Sr3Cu2Ga4 in C2/m
functional: DFT-r2SCAN
bare conduction-electron plasma energy E$_p$: 3.21 eV
minimum unscreened plasma energy over polarizations: 2.16 eV
lowest-energy plasmon: 11.43 eV
−ε′/ε″ (633 nm): 0.32
α$_s$ (opaque sample): 41 %
T$_{vis}$ of a 10 nm film: 33 %

PdMg$_3$Y in P2$_1$/m, no. 11
functional: DFT-r2SCAN
bare conduction-electron plasma energy E$_p$: 3.83 eV
minimum unscreened plasma energy over polarizations: 3.56 eV
lowest-energy plasmon: 10.42 eV
−ε′/ε″ (633 nm): 0.59
α$_s$ (opaque sample): 31 %
T$_{vis}$ of a 10 nm film: 28 %

MgIn2 in Immm
functional: DFT-r2SCAN
bare conduction-electron plasma energy E$_p$: 9.23 eV
minimum unscreened plasma energy over polarizations: 8.60 eV
lowest-energy plasmon: 11.31 eV
−ε′/ε″ (633 nm): 1.9
α$_s$ (opaque sample): 13 %
T$_{vis}$ of a 10 nm film: 13 %

TaFe$_2$Ge in Fm$\bar{3}$m, no. 225
functional: DFT-r2SCAN
bare conduction-electron plasma energy E$_p$: 3.71 eV
lowest-energy plasmon: 21.12 eV
α$_s$ (opaque sample): 49 %
T$_{vis}$ of a 10 nm film: 22 %
mean imaginary dielectric constant ε₂ due to interband transitions at wavelengths of 800 to 2500 nm: 19

FeCrNb$_2$ in P4/mmm, no. 123
functional: DFT-r2SCAN
bare conduction-electron plasma energy E$_p$: 5.65 eV
minimum unscreened plasma energy over polarizations: 5.59 eV
lowest-energy plasmon: 11.04 eV
α$_s$ (opaque sample): 38 %
T$_{vis}$ of a 10 nm film: 15 %
spectral extent of optical hyperbolicity: 0.00 eV

Zr5SiBi3 in P63/mcm
functional: DFT-r2SCAN
bare conduction-electron plasma energy E$_p$: 2.42 eV
minimum unscreened plasma energy over polarizations: 2.03 eV
lowest-energy plasmon: 17.07 eV
−ε′/ε″ (633 nm): 0.07
α$_s$ (opaque sample): 43 %
T$_{vis}$ of a 10 nm film: 26 %

Rh$_7$Sc$_4$Sb$_6$ in Im$\bar{3}$m, no. 229
functional: DFT-r2SCAN
bare conduction-electron plasma energy E$_p$: 2.43 eV
lowest-energy plasmon: 18.64 eV
α$_s$ (opaque sample): 48 %
T$_{vis}$ of a 10 nm film: 24 %
mean imaginary dielectric constant ε₂ due to interband transitions at wavelengths of 800 to 2500 nm: 27

ZnNi$_2$Fe in I4/mmm, no. 139
functional: DFT-r2SCAN
bare conduction-electron plasma energy E$_p$: 6.30 eV
minimum unscreened plasma energy over polarizations: 5.92 eV
lowest-energy plasmon: 12.02 eV
−ε′/ε″ (633 nm): 0.08
α$_s$ (opaque sample): 35 %
T$_{vis}$ of a 10 nm film: 16 %

GaNi$_5$P in P4/mmm, no. 123
functional: DFT-r2SCAN
bare conduction-electron plasma energy E$_p$: 2.84 eV
minimum unscreened plasma energy over polarizations: 2.66 eV
lowest-energy plasmon: 18.96 eV
−ε′/ε″ (633 nm): 0.39
α$_s$ (opaque sample): 35 %
T$_{vis}$ of a 10 nm film: 23 %

SnAu$_2$Ca$_8$ in C2/m, no. 12
functional: DFT-r2SCAN
bare conduction-electron plasma energy E$_p$: 2.14 eV
minimum unscreened plasma energy over polarizations: 1.90 eV
lowest-energy plasmon: 10.37 eV
−ε′/ε″ (633 nm): 0.57
α$_s$ (opaque sample): 41 %
T$_{vis}$ of a 10 nm film: 42 %

In$_3$ZrHf$_2$ in Cmmm, no. 65
functional: DFT-r2SCAN
bare conduction-electron plasma energy E$_p$: 5.01 eV
minimum unscreened plasma energy over polarizations: 4.19 eV
lowest-energy plasmon: 14.16 eV
α$_s$ (opaque sample): 47 %
T$_{vis}$ of a 10 nm film: 27 %
spectral extent of optical hyperbolicity: 0.00 eV

PtNdGe$_2$ in Immm, no. 71
functional: DFT-r2SCAN
bare conduction-electron plasma energy E$_p$: 3.45 eV
minimum unscreened plasma energy over polarizations: 2.53 eV
lowest-energy plasmon: 15.70 eV
α$_s$ (opaque sample): 49 %
T$_{vis}$ of a 10 nm film: 24 %
spectral extent of optical hyperbolicity: 0.00 eV

Zr7Co2Pt2 in Imm2
functional: DFT-r2SCAN
bare conduction-electron plasma energy E$_p$: 2.40 eV
minimum unscreened plasma energy over polarizations: 1.52 eV
lowest-energy plasmon: 14.71 eV
−ε′/ε″ (633 nm): 0.13
α$_s$ (opaque sample): 39 %
T$_{vis}$ of a 10 nm film: 22 %

AlAu$_4$Ag$_2$Ca in R$\bar{3}$m, no. 166
functional: DFT-r2SCAN
bare conduction-electron plasma energy E$_p$: 6.00 eV
minimum unscreened plasma energy over polarizations: 4.72 eV
lowest-energy plasmon: 11.29 eV
−ε′/ε″ (633 nm): 1.1
α$_s$ (opaque sample): 24 %
T$_{vis}$ of a 10 nm film: 27 %

LaCoAsN in P4/nmm
functional: DFT-r2SCAN
bare conduction-electron plasma energy E$_p$: 3.18 eV
minimum unscreened plasma energy over polarizations: 2.51 eV
lowest-energy plasmon: 14.09 eV
α$_s$ (opaque sample): 65 %
T$_{vis}$ of a 10 nm film: 44 %
spectral extent of optical hyperbolicity: 0.00 eV

Ti$_3$PN in Cmcm, no. 63
functional: DFT-r2SCAN
bare conduction-electron plasma energy E$_p$: 3.06 eV
minimum unscreened plasma energy over polarizations: 2.25 eV
lowest-energy plasmon: 7.25 eV
−ε′/ε″ (633 nm): 0.10
α$_s$ (opaque sample): 42 %
T$_{vis}$ of a 10 nm film: 24 %

CaCu in R-3m
functional: r2SCAN+rVV10
bare conduction-electron plasma energy E$_p$: 4.90 eV
minimum unscreened plasma energy over polarizations: 4.70 eV
−ε′/ε″ (633 nm): 1.9
α$_s$ (opaque sample): 28 %
T$_{vis}$ of a 10 nm film: 59 %

Au$_4$AgPt in Cmc2$_1$, no. 36
functional: DFT-r2SCAN
bare conduction-electron plasma energy E$_p$: 6.59 eV
minimum unscreened plasma energy over polarizations: 6.12 eV
lowest-energy plasmon: 22.45 eV
−ε′/ε″ (633 nm): 0.73
α$_s$ (opaque sample): 30 %
T$_{vis}$ of a 10 nm film: 32 %

Y2Pd4ZnAl3 in P-4m2
functional: DFT-r2SCAN
bare conduction-electron plasma energy E$_p$: 5.17 eV
minimum unscreened plasma energy over polarizations: 4.13 eV
lowest-energy plasmon: 13.32 eV
−ε′/ε″ (633 nm): 1.3
α$_s$ (opaque sample): 28 %
T$_{vis}$ of a 10 nm film: 46 %

Hf2CuZn in Amm2
functional: DFT-r2SCAN
bare conduction-electron plasma energy E$_p$: 4.14 eV
minimum unscreened plasma energy over polarizations: 3.12 eV
lowest-energy plasmon: 15.42 eV
−ε′/ε″ (633 nm): 0.27
α$_s$ (opaque sample): 43 %
T$_{vis}$ of a 10 nm film: 34 %

Sn$_4$Al$_3$AgBa$_2$ in P$\bar{4}$m2, no. 115
functional: DFT-r2SCAN
bare conduction-electron plasma energy E$_p$: 4.35 eV
minimum unscreened plasma energy over polarizations: 1.39 eV
lowest-energy plasmon: 11.58 eV
α$_s$ (opaque sample): 41 %
T$_{vis}$ of a 10 nm film: 19 %
spectral extent of optical hyperbolicity: 0.37 eV

Sc3SbPO in P21/m
functional: DFT-r2SCAN
bare conduction-electron plasma energy E$_p$: 2.20 eV
minimum unscreened plasma energy over polarizations: 1.64 eV
lowest-energy plasmon: 15.56 eV
α$_s$ (opaque sample): 64 %
T$_{vis}$ of a 10 nm film: 40 %
spectral extent of optical hyperbolicity: 0.00 eV

Al$_3$ZnPd$_2$ in P4/mmm, no. 123
functional: DFT-r2SCAN
bare conduction-electron plasma energy E$_p$: 5.71 eV
minimum unscreened plasma energy over polarizations: 4.02 eV
lowest-energy plasmon: 17.55 eV
−ε′/ε″ (633 nm): 0.32
α$_s$ (opaque sample): 31 %
T$_{vis}$ of a 10 nm film: 18 %

InZn$_2$Pd$_4$Ti in P4/mmm, no. 123
functional: DFT-r2SCAN
bare conduction-electron plasma energy E$_p$: 4.91 eV
minimum unscreened plasma energy over polarizations: 3.76 eV
lowest-energy plasmon: 12.16 eV
α$_s$ (opaque sample): 42 %
T$_{vis}$ of a 10 nm film: 21 %
spectral extent of optical hyperbolicity: 0.00 eV